Computed values

r2SCAN run on NaAg2 in Fd-3m finished: resistivity rise at 300 K = 0.34 % per K, resistivity at 77 K = 1.3 μΩ cm, resistivity of 8nm wire along best of three axes at 300 K = 26 μΩ cm, current weighted mean free path at 300 K = 24 nm, Drude lifetime at 300 K = 22 fs, electronic thermal conductivity by Wiedemann Franz at 300 K = 120 W/(m K)